Computed values

CoAu$_4$Mg$_3$ (space group I4/mmm, #139) was studied in r²SCAN (remark: another spin order may be lower), where its total spin moment per formula unit equals 1.89 μB.

AgSO4 (space group I-4) was studied in r2SCAN+rVV10, where its total spin moment per formula unit equals 0.00 μB.